Calculated properties

formula; symmetry; functional; band center of the strongest IR absorption [1/cm]; maximum IR mode intensity [km/mol]; total IR intensity [km/mol]; highest polar LO phonon frequency [1/cm]
stannite Cu2HgGeS4; -; r2SCAN; 351; 715; 2049; 381
CsSmO2; P63/mmc; r2SCAN; 208; 2081; 2864; 462
La2 O6 Sc1 Ti1; P21/c, monoclinic; r2SCAN+U and HSE06; 317; 1511; 11035; 676
Ba2HfZrO6; Fm-3m; r2SCAN; 190; 6384; 12705; 686
Be2Ge2As3P; C2; r2SCAN; 569; 342; 1420; 579
K4HgP2; R-3m; r2SCAN+rVV10 and r2SCAN; 330; 675; 1332; 365
SrBiO2I; Cmcm; r2SCAN; 291; 1449; 3000; 563
Cr2 O9 Sr3 Ti1; C2, monoclinic; r2SCAN+U and PBEsol+U; 217; 5812; 31319; 815
Cu2 O5 Y2; Pna21, orthorhombic; r2SCAN and HSE06; 415; 1305; 6012; 647
C16H20CoO10; P-1, triclinic; r2SCAN+rVV10 and HSE06; 3504; 4073; 23723; 3581
Hg1 Rb2 Sn1 Te4; I-42m, tetragonal; r2SCAN+rVV10 and r2SCAN; 112; 282; 803; 196
Al5As2PSe3; Pmm2; r2SCAN; 354; 655; 4214; 457